formula & space group & functional & result \\
\hline
Zn3SiO5 & P21 & DFT (r2SCAN) & unit cell volume (36 atoms) 441.7 Å³ \\
double perovskite barium indium tantalate & - & r²SCAN+rVV10 & unit cell volume 567.2 Å³; number of formula units Z 4 \\
AlAu$_4$Ti$_4$Tl$_3$ & P-43m & hybrid DFT (HSE06) & unit cell volume (Z = 1) 245.5 Å³; volume per atom 20.45 Å³ \\
Li3Tl2 & R-3m & DFT (r2SCAN) & unit cell volume (hexagonal axes) 294.8 Å³; number of formula units Z 3; volume per atom 19.65 Å³ \\
CuInSb$_2$ & Cmmm & DFT (r2SCAN) & unit cell volume (Z = 2) 200.8 Å³ \\
Ca3CoO6 & C2 & r²SCAN+U & unit cell volume 1006 Å³; number of atoms in the cell 80 \\
Al$_2$Bi$_2$Sr & P6$_3$/mmc & DFT (r2SCAN) & unit cell volume (10 atoms) 321.8 Å³; volume per atom 32.18 Å³ \\
Zr4AgN2 & Cmcm & DFT (r2SCAN) & unit cell volume (Z = 4) 449.7 Å³ \\